Computed values

compound	space group	method	result
monoclinic Zn3TeSe2O4	P2_1	r2SCAN+rVV10	conventional cell volume 1435 Å³; number of atoms in the cell 80; volume per atom 17.94 Å³
B3 MgO	-	CHGNet 0.3.0 (machine-learned potential)	conventional cell volume (Z = 4) 100.1 Å³
orthorhombic MgB2C2	Ibam	r²SCAN	conventional cell volume (20 atoms) 182.2 Å³
cubic ZrVMnOs	F-43m	SevenNet-0 (machine-learned potential)	conventional cell volume 245.4 Å³; number of atoms in the cell 16
orthorhombic KCdF3	-	r²SCAN	conventional cell volume (Z = 4) 323.6 Å³
tetragonal SrCa2Ag3	P4/mmm	r²SCAN	conventional cell volume 158.9 Å³; number of formula units Z 1; volume per atom 26.49 Å³
trigonal Cd3HgSTe3	P3m1	LDA	conventional cell volume (8 atoms) 247.5 Å³; volume per atom 30.94 Å³
monoclinic HfTiSe4	C2/m	r2SCAN+D3(BJ)	conventional cell volume 282.9 Å³; number of formula units Z 2
hexagonal SnTe	P6_3/mmc	LAK	conventional cell volume 142.5 Å³; number of atoms in the cell 4
In4Ga2Al2SbAs7	Amm2	PBE+D3(BJ)	conventional cell volume 854.3 Å³; number of formula units Z 2
orthorhombic SrTaO3	Imma	GGA-PBEsol	conventional cell volume (20 atoms) 258.4 Å³
orthorhombic NbW	Cmme	GGA-PBE	conventional cell volume (8 atoms) 136.0 Å³
hexagonal V2IrC	P6_3/mmc	r²SCAN	conventional cell volume (8 atoms) 91.06 Å³
orthorhombic AgCd2AlS4	Aem2	HSE	conventional cell volume (Z = 4) 750.4 Å³
rhombohedral Pt3IrAl4	R3	GGA-PBEsol	conventional cell volume (hexagonal axes) 343.6 Å³; number of atoms in the cell 24
LiHgB2C2	P-3m1	GGA-PBE	conventional cell volume 64.98 Å³; number of formula units Z 1
tetragonal TiNi	P4/nmm	AM05	conventional cell volume (4 atoms) 52.41 Å³; volume per atom 13.10 Å³
trigonal CsAg2ScP2O8	P-3m1	r²SCAN	conventional cell volume 192.6 Å³; number of atoms in the cell 14
trigonal PtNiCu2Al6	P3m1	r²SCAN	conventional cell volume (10 atoms) 146.9 Å³
Sn2Ge3Se3Te2	R-3m	GGA-PBEsol	conventional cell volume (hexagonal axes, 30 atoms) 752.5 Å³
cubic ZrV	Fd-3m	r²SCAN	conventional cell volume 1742 Å³; number of atoms in the cell 96
rhombohedral ZnSc2O	R-3m	HSE12	conventional cell volume (hexagonal axes) 184.0 Å³; number of formula units Z 3
Ca2SF2	P-3m1	LDA	conventional cell volume (Z = 1) 82.32 Å³
K2(BH4)H	R3m	GGA-PBE	conventional cell volume (hexagonal axes) 373.2 Å³; number of atoms in the cell 24